Simulation summary

Task: estimate the r2SCAN+rVV10 result for PbO (lead monoxide) in Aem2.
Answer: pressure derivative of the band gap -67.4 meV/GPa, computed band gap volume deformation potential 1.88 eV, computed aV (lowest direct gap) 2.85 eV and bulk modulus 27.9 GPa
When PbO (massicot (β-PbO), Pbcm) is measured, the bulk modulus is 23 GPa (298 K, isothermal).

Q: What does DFT (r2SCAN) give for Sr10N5BrCl4 in R-3m?
A: The pressure derivative of the band gap is -42.4 meV/GPa, the computed band gap volume deformation potential is 2.23 eV and the bulk modulus is 52.5 GPa.

Q: What does r2SCAN+rVV10 give for MoTeSe in R3m?
A: The pressure derivative of the band gap is -85.6 meV/GPa, the computed band gap volume deformation potential is 3.10 eV, the computed aV (lowest direct gap) is -1.02 eV and the bulk modulus is 36.2 GPa.

Task: estimate the r2SCAN+rVV10 result for C16H12K2O6 in P21/c.
Answer: pressure derivative of the band gap -109 meV/GPa, computed band gap volume deformation potential 1.94 eV, computed aV (lowest direct gap) 2.00 eV and bulk modulus 17.8 GPa

Q: What does DFT (r2SCAN) give for RbBeF3 in P212121?
A: The pressure derivative of the band gap is 220 meV/GPa, the computed band gap volume deformation potential is -3.82 eV, the computed aV (lowest direct gap) is -3.58 eV and the bulk modulus is 17.4 GPa.

Q: What does r2SCAN+rVV10 give for C10H18O10Sr in P-1?
A: The pressure derivative of the band gap is 60.6 meV/GPa, the computed band gap volume deformation potential is -0.73 eV, the computed aV (lowest direct gap) is 0.26 eV and the bulk modulus is 12.1 GPa.

Task: estimate the DFT (r2SCAN) result for Na3Fe2S4 in Pnma.
Answer: pressure derivative of the band gap -27.5 meV/GPa, computed band gap volume deformation potential 0.73 eV, computed aV (lowest direct gap) 0.22 eV, d(log moment)/d(log volume) 0.17 and bulk modulus 26.5 GPa

Q: What does DFT (r2SCAN) give for Rb2Ag4S3 in C2/m?
A: The pressure derivative of the band gap is 6.5 meV/GPa, the computed band gap volume deformation potential is -0.23 eV, the computed aV (lowest direct gap) is -0.23 eV and the bulk modulus is 36.1 GPa.

Task: estimate the DFT (r2SCAN) result for Ca5Sn2N6 in C2/m.
Answer: pressure derivative of the band gap 23.9 meV/GPa, computed band gap volume deformation potential -1.92 eV, computed aV (lowest direct gap) -1.92 eV and bulk modulus 80.4 GPa

Task: estimate the r2SCAN+rVV10 result for Ba2ZnAsN in P21/m.
Answer: pressure derivative of the band gap -5.6 meV/GPa, computed band gap volume deformation potential 0.27 eV, computed aV (lowest direct gap) 1.21 eV and bulk modulus 48.2 GPa

Q: What does DFT (r2SCAN) give for KNaSmTaO5 in P4/nmm (remark: 4f levels left out)?
A: The pressure derivative of the band gap is 14.1 meV/GPa, the computed band gap volume deformation potential is -1.18 eV, the computed aV (lowest direct gap) is -1.19 eV and the bulk modulus is 84.1 GPa.

Q: What does r2SCAN+rVV10 give for C13H9F2NO in P-1?
A: The pressure derivative of the band gap is -45.6 meV/GPa, the computed band gap volume deformation potential is 0.67 eV, the computed aV (lowest direct gap) is 1.13 eV and the bulk modulus is 14.8 GPa.

Task: estimate the DFT (r2SCAN) result for NaH2PO4·H2O in Pna21.
Answer: pressure derivative of the band gap 105 meV/GPa, computed band gap volume deformation potential -3.64 eV, computed aV (lowest direct gap) -3.74 eV and bulk modulus 34.6 GPa

Task: estimate the r2SCAN+U result for BaV8O16 in P-1.
Answer: pressure derivative of the band gap -12.2 meV/GPa, computed band gap volume deformation potential 1.73 eV, d(log moment)/d(log volume) 0.34 and bulk modulus 142 GPa

Task: estimate the r2SCAN+rVV10 result for C19H25NO8 in P1.
Answer: pressure derivative of the band gap -89.4 meV/GPa, computed band gap volume deformation potential 0.96 eV, computed aV (lowest direct gap) 0.90 eV and bulk modulus 10.7 GPa

Q: What does DFT (r2SCAN) give for ZnCrO4 (zinc chromate) in P21/c?
A: The pressure derivative of the band gap is -34.2 meV/GPa, the computed band gap volume deformation potential is 1.26 eV, the computed aV (lowest direct gap) is 1.47 eV and the bulk modulus is 36.8 GPa.

Task: estimate the r2SCAN+U+rVV10 result for pakhomovskyite (Co3(PO4)2·8H2O).
Answer: pressure derivative of the band gap -22.1 meV/GPa, computed band gap volume deformation potential 1.09 eV, computed aV (lowest direct gap) 0.45 eV, d(log moment)/d(log volume) 0.00 and bulk modulus 49.2 GPa

Q: What does DFT (r2SCAN) give for Gd3AlVS7 in P63?
A: The pressure derivative of the band gap is 11.8 meV/GPa, the computed band gap volume deformation potential is -0.77 eV, the computed aV (lowest direct gap) is -0.82 eV, the d(log moment)/d(log volume) is 0.03 and the bulk modulus is 65.2 GPa.

Task: estimate the DFT (r2SCAN) result for Ag2PtF8 in C2/m.
Answer: pressure derivative of the band gap 26.5 meV/GPa, computed band gap volume deformation potential -1.04 eV, computed aV (lowest direct gap) -0.54 eV, d(log moment)/d(log volume) 0.01 and bulk modulus 39.3 GPa

Q: What does r2SCAN+rVV10 give for C2H4Li2N2O6S in P21/c?
A: The pressure derivative of the band gap is -3.3 meV/GPa, the computed band gap volume deformation potential is 0.13 eV, the computed aV (lowest direct gap) is 0.06 eV and the bulk modulus is 38.8 GPa.

Q: What does r2SCAN+U give for BiCoIrO6 in P42nm?
A: The pressure derivative of the band gap is 35.2 meV/GPa, the computed band gap volume deformation potential is -5.71 eV, the d(log moment)/d(log volume) is 0.40 and the bulk modulus is 162 GPa.